Simulation summary

compound, space group, theory, band gap pressure coefficient [meV/GPa], calculated band gap volume deformation potential [eV], "calculated direct band gap deformation potential ∂E_g,dir/∂ln V [eV]", K [GPa]
PdZrTe2, P3m1, r2SCAN+rVV10, -70.2, 2.14, 0.68, 30.5
Nb₂Te₉, P1̄, r2SCAN+rVV10, -216, 3.49, 3.28, 16.1
Ba₂CaO₄Sr, P2/m, DFT-r2SCAN, -32.5, 2.80, 2.80, 86.0
Ag2GaAlTe4, I-4, r2SCAN+rVV10, 75.5, -3.74, -3.74, 49.6